First-principles data

## HfFeSi₂ (space group Pnma)
r2SCAN meta-GGA results
mean Hf Bader volume: 12.8 Å³
mean Fe Bader volume: 12.8 Å³
mean Si Bader volume: 15.0 Å³

## Ni4Pt15Cu (space group P4/mmm)
r2SCAN meta-GGA results
mean Ni Bader volume: 9.8 Å³
mean Pt Bader volume: 15.8 Å³
mean Cu Bader volume: 9.9 Å³